Simulation summary

At the r²SCAN+rVV10 level, rhombohedral Li₂Hf₃Te₇ (space group R3) shows a volume of the conventional unit cell (hexagonal axes, 72 atoms) of 2082 Å³.
At the rSCAN level, cubic AlSb shows a volume of the conventional unit cell of 234.8 Å³, a number of formula units Z of 4 and a volume per atom of 29.35 Å³.
According to r²SCAN+U, Li2RuWO6 (space group P1) has a volume of the conventional unit cell (Z = 1) of 105.2 Å³ and a volume per atom of 10.52 Å³.
According to DFT (PBE), monoclinic FeAuB₈ (space group C2/m) (remark: doubtful) has a volume of the conventional unit cell of 168.2 Å³, a number of formula units Z of 2 and a volume per atom of 8.410 Å³.
According to optB88-vdW, rhombohedral MoB₃ (space group R3̄m) has a volume of the conventional unit cell (hexagonal axes) of 222.3 Å³ and a number of atoms in the cell of 24.
According to DFT (r2SCAN), KCaBr3 (space group R-3) has a volume of the conventional unit cell (hexagonal axes, Z = 6) of 1088 Å³.
According to DFT (PBEsol), rhombohedral Pb₃Ge₆C (space group R3m) has a volume of the conventional unit cell (hexagonal axes, 30 atoms) of 659.9 Å³.
According to r²SCAN+U, orthorhombic LaVO₃ has a volume of the conventional unit cell (Z = 4) of 242.8 Å³.
According to HISS, trigonal CdSe (space group P3₁21) (remark: doubtful) has a volume of the conventional unit cell of 151.8 Å³, a number of atoms in the cell of 6 and a volume per atom of 25.29 Å³.
At the PET-MAD-S 1.6 (machine-learned potential) level, rutile GeO₂ shows a volume of the conventional unit cell (6 atoms) of 55.87 Å³ and a volume per atom of 9.312 Å³.
At the DFT (PBEsol) level, trigonal Li₁₅Mg₆Cu₁₅Sb₄ (space group P3̄m1) shows a volume of the conventional unit cell (40 atoms) of 625.2 Å³.
According to HSEsol, triclinic Mg₅Cd₂₄SnSe₃₀ (space group P1) has a volume of the conventional unit cell (60 atoms) of 1669 Å³.